{"formula": "Mg2Sc2Pt3", "sg": "R-3m, rhombohedral", "xc": "PET-MAD-S 1.6 (machine-learned potential)", "unit cell volume (hexagonal axes) [Å³]": 390.0, "number of atoms in the cell": 21}
{"formula": "MnSnTe2", "sg": "I4_1/amd, tetragonal", "xc": "r²SCAN", "unit cell volume (16 atoms) [Å³]": 459.0, "volume per atom [Å³]": 28.69}
{"formula": "ScZr2N3", "sg": "C2/m, monoclinic", "xc": "r²SCAN", "unit cell volume [Å³]": 283.4, "number of formula units Z": 4}
{"formula": "Ga2AlPAs2", "sg": "Imm2, orthorhombic", "xc": "PBEsol", "unit cell volume (12 atoms) [Å³]": 262.6, "volume per atom [Å³]": 21.89}
{"formula": "Sr3MoN4", "sg": "Pbca, orthorhombic", "xc": "HSE06", "unit cell volume (Z = 8) [Å³]": 1178, "volume per atom [Å³]": 18.41}
{"formula": "Ge3VS8F48", "sg": "P-1", "xc": "r2SCAN+rVV10", "unit cell volume [Å³]": 836.4, "number of atoms in the cell": 60, "volume per atom [Å³]": 13.94}
{"formula": "HfSi2O6", "sg": "C222, orthorhombic", "xc": "revPBE", "unit cell volume (18 atoms) [Å³]": 313.3, "volume per atom [Å³]": 17.41}
{"formula": "TaO2F (tantalum dioxyfluoride)", "sg": "C2/c, monoclinic", "xc": "r2SCAN+U", "unit cell volume (16 atoms) [Å³]": 232.8}
{"formula": "Sn2S3Se", "sg": "P2/m, monoclinic", "xc": "PET-OMAD-S+D3(BJ) (machine-learned potential)", "unit cell volume [Å³]": 260.0, "number of formula units Z": 2}
{"formula": "Li2Ca3N6", "sg": "P6_3/mcm, hexagonal", "xc": "r²SCAN", "unit cell volume (22 atoms) [Å³]": 271.3, "volume per atom [Å³]": 12.33}
{"formula": "MgHg2Cd3S3Te3", "sg": "P31m", "xc": "r²SCAN", "unit cell volume (Z = 1) [Å³]": 358.1, "volume per atom [Å³]": 29.85}
{"formula": "ZrBe8Si7As4P12", "sg": "P1, triclinic", "xc": "HSE06", "unit cell volume (Z = 1) [Å³]": 561.6, "volume per atom [Å³]": 17.55}
{"formula": "NaCoAsO4", "sg": "R-3, rhombohedral", "xc": "PBE+U", "unit cell volume (hexagonal axes, 42 atoms) [Å³]": 596.4, "volume per atom [Å³]": 14.20}
{"formula": "InSb (indium(III) antimonide)", "sg": "Pa-3, cubic", "xc": "r2SCAN+rVV10", "unit cell volume [Å³]": 503.4, "number of formula units Z": 8, "volume per atom [Å³]": 31.46}
{"formula": "Li2BaSnS4", "sg": "I-42m, tetragonal", "xc": "r2SCAN+rVV10", "unit cell volume [Å³]": 377.1, "number of formula units Z": 2}
{"formula": "Mg2Cd2S2TeSe", "sg": "P4/mmm", "xc": "PET-MAD-S 1.6 (machine-learned potential)", "unit cell volume (8 atoms) [Å³]": 177.0, "volume per atom [Å³]": 22.13}